Simulation summary

ScCs2Te3O12 (R-3m, no. 166) by r2SCAN => magnitude of the Sc quadrupole coupling constant 8.03 MHz, maximum scandium nuclear quadrupole resonance (NQR) frequency 1.72 MHz, principal component of the electric field gradient at the tellurium site -23.3 ×10²¹ V/m², asymmetry parameter η of the Te EFG tensor 0.22
Cu21OTe16 (Pm), wavelength: 633, thickness: 10 by PBEsol => colour coordinate b* -8, chroma C* 9, flat-surface absorptance averaged over the solar spectrum 51 %, visible light transmission (VLT) at 10 nm film thickness 48 %, width of the hyperbolic energy window 0.00 eV, reflectance difference between polarizations at 633 nm 3 points
C14H20CuF12N2O2 (P2/c, no. 13) by r2SCAN+D3(BJ) => enthalpy of formation -0.75 eV per atom
PtTiZr2N (P4/mmm, no. 123) by r2SCAN => size of the spin moment per titanium atom with spin-orbit interaction included 0.33 Bohr magnetons, spin contribution to the total magnetic moment with SOC 0.70 μB per formula unit
TlTaS3 (Pnma) by r2SCAN => effective mass of electrons along the crystallographic b axis 0.35 m₀, effective electron mass in the c direction 4.0 m₀, electron effective mass along a 4.0 m₀
2H-WSeS (P63mc) by HSE06 with spin-orbit coupling => difference between the direct and fundamental band gaps (HSE06+SOC) 0.50 eV, HSE06 band gap reduction due to spin-orbit coupling 0.09 eV
Ir3Rh3Zr2 (Pmmm, no. 47) by r2SCAN => nearest-neighbour Ir–Ir distance 2.78 Å, d_NN(Zr–Ir) 2.78 Å, d_NN(Zr–Rh) 2.78 Å
LaRh2GaSn (P4/nmm) by r2SCAN => magnitude of the Ga quadrupole coupling constant 10.1 MHz, maximum gallium nuclear quadrupole resonance (NQR) frequency 5.03 MHz, principal component of the electric field gradient at the tin site -4.78 ×10²¹ V/m², asymmetry parameter η of the Sn EFG tensor 0.00
PdWHf2 (P4/mmm, no. 123) by r2SCAN => N(E_F) 0.62 per eV per atom
WMnCa2O6 (P21/c, no. 14) by r2SCAN+U => theoretical density 5.72 g/cm³, ΔE vs. competing phases -18 meV per atom
Ca2ZrWO6 (P21/c) by r2SCAN+U => shear modulus 79.4 GPa, elastic modulus 206 GPa, Poisson ratio 0.30, theoretical density 5.99 g/cm³, bulk modulus −V(∂P/∂V) 170 GPa, universal anisotropic index 0.55
SnIrNi2 (P4/mmm, no. 123) by r2SCAN => real relative permittivity (n² − k²) at 633 nm -3.6, imaginary permittivity ε″ at 633 nm 28
UCuNaSe3 (Cmcm, no. 63) by r2SCAN => copper site moment -0.05 Bohr magnetons, uranium site moment 2.03 Bohr magnetons
C12H19BiCl2N2 (P-1, no. 2) by r2SCAN + spin-orbit coupling => spin splitting of the valence band 0.00 meV, spin-splitting parameter α of the valence band 0.00 eV Å, magnitude of the conduction-band spin splitting 0.00 meV, conduction band spin splitting parameter α_c 0.00 eV Å
Ti4AlS8 (F-43m, no. 216) by r2SCAN => atomic volume 19.2 Å^3/atom
barium magnesium fluoride (Cmc21, no. 36), substitutional oxygen on the fluorine site, site 4a at 0 0.48 0.35 by r2SCAN with HSE06 band edges => unpaired electron count at charge +2 1, unpaired electron count at charge +1 0.00, unpaired electron count at charge 0 1, unpaired electron count at charge -1 0.00